Calculated properties

formula; space group; functional; result
VMo3S7Se; Cm, No. 8; HSE06+D3(BJ); conventional cell volume (24 atoms) 399.6 Å³
NbW; Fd-3m, No. 227; DFT-LDA; "cell volume V (16 atoms) 256.5 Å³; volume per atom 16.03 Å³"
TiTa6Nb2; P-3m1, No. 164; DFT (r2SCAN); "unit-cell volume 161.2 Å³; number of atoms in the cell 9"
CoMnO4; I41md, No. 109; DFT (r2SCAN); "volume of the conventional unit cell (Z = 4) 212.2 Å³; volume per atom 8.840 Å³"
Ag2OsBr6; R-3, No. 148; r²SCAN+rVV10; volume of the conventional unit cell (hexagonal axes, Z = 3) 708.2 Å³
MgAlGeN3; P61, No. 169; DFT (r2SCAN); "volume of the unit cell 404.6 Å³; number of atoms in the cell 36; volume per atom 11.24 Å³"
Mg3P2; P42/nmc, No. 137; DFT (r2SCAN); "volume of the conventional unit cell 870.8 Å³; number of formula units Z 8"
zinc-blende MgO; -; DFT (PBE); "volume of the conventional unit cell 100.1 Å³; number of formula units Z 4"
SrZnO2; Pna21, No. 33; DFT (r2SCAN); "unit cell volume 251.0 Å³; number of formula units Z 4"
Mg2HgTe3; Cc, No. 9; r²SCAN+rVV10; cell volume (24 atoms) 811.4 Å³
In2Al2N3As; Cmm2, No. 35; PBEsol+D3; volume of the unit cell (Z = 2) 242.6 Å³
Pb4Zr3TiO12; R3m, No. 160; hybrid DFT (HSE06); volume of the unit cell (hexagonal axes, 60 atoms) 848.4 Å³
Mg2CdZn3Te6; P3m1; PBEsol+D3; conventional cell volume (Z = 1) 356.0 Å³
Mg3Ni3As4; P-43m; MACE-MPA-0 (machine-learned potential); "unit cell volume 188.2 Å³; number of atoms in the cell 10"
InAl3Sb4; Pmm2, No. 25; PET-MAD-S 1.6 (machine-learned potential); "conventional cell volume 246.2 Å³; number of formula units Z 1"
UCuO4; P21/c, No. 14; DFT (r2SCAN); cell volume V (12 atoms) 156.3 Å³